DFT-r2SCAN gives SiSe2 (#217) a cell volume V of 1180 Å³ and a number of formula units Z of 12.

DFT-r2SCAN gives Ti6NSe2 (C2/m) a cell volume V of 262.8 Å³ and a number of formula units Z of 2.

WC predicts that InGaPAs (#160) has a cell volume V (hexagonal axes) of 294.5 Å³ and a number of formula units Z of 3.

rev-vdW-DF2 gives Ti2Pt2Se7Te (P3m1) a cell volume V (12 atoms) of 268.2 Å³ and a volume per atom of 22.35 Å³.

Stillinger-Weber (force field) gives CdHgSeTe (#156) a cell volume V (4 atoms) of 122.7 Å³.

MACE-MPA-0 (machine-learned potential) predicts that PbMnTi2O6 (#123) has a cell volume V of 121.6 Å³ and a number of formula units Z of 1.

DFT-PBEsol gives TiRuNi3Al3 (Amm2) a cell volume V (16 atoms) of 199.6 Å³.

DFT-PBEsol gives InGa2Sn (#129) a cell volume V (Z = 2) of 178.6 Å³.

DFT-PBEsol predicts that NaTlGeF6 (F-43m) has a cell volume V of 567.2 Å³, a number of formula units Z of 4 and a volume per atom of 15.76 Å³.

PET-OMAD-S (machine-learned potential) predicts that ZrTiNbN3 (#44) has a cell volume V (12 atoms) of 126.8 Å³.

DFT-r2SCAN gives BaCu2P2 (I4/mmm) a cell volume V of 179.7 Å³ and a number of formula units Z of 2.

rVV10 predicts that C24H20O4 (#14) has a cell volume V (96 atoms) of 868.8 Å³ and a volume per atom of 9.050 Å³.

DFT (LDA) gives Lu3FeSb (#221) a cell volume V of 114.8 Å³ and a number of formula units Z of 1.

DFT-HSE06 predicts that AlGaTe5 (#82) has a cell volume V (14 atoms) of 457.2 Å³.

DFT-r2SCAN predicts that YNiAl2 (#63) has a cell volume V of 283.5 Å³ and a number of atoms in the cell of 16.

DFT-HSE06 predicts that BaPtSnGe2 (#107) has a cell volume V (10 atoms) of 233.1 Å³.

SCAN predicts that Ti4Ga3 (#191) has a cell volume V (Z = 1) of 107.9 Å³.

PET-OMat-S (machine-learned potential) gives Au2ZnSiTe4 (I-4) a cell volume V (16 atoms) of 482.1 Å³.

r2SCAN+U gives Y7AlW8O32 (#1) a cell volume V (Z = 1) of 604.3 Å³.

PBE+U gives CoMnO3 (R-3) a cell volume V (hexagonal axes, Z = 6) of 303.9 Å³ and a volume per atom of 10.13 Å³.

PBE+D3(BJ) predicts that Hg3S2Se (#5) has a cell volume V (12 atoms) of 294.3 Å³ and a volume per atom of 24.53 Å³.

DFT-r2SCAN gives AuGa3O6 (P2/m) a cell volume V (Z = 1) of 136.4 Å³.

MACE-MPA-0+D3(BJ) (machine-learned potential) predicts that tetragonal BaTiO3 (P4mm) has a cell volume V of 65.19 Å³ and a number of formula units Z of 1.

DFT-r2SCAN gives Nb4Ni3Ge7 (#22) a cell volume V (Z = 8) of 1683 Å³.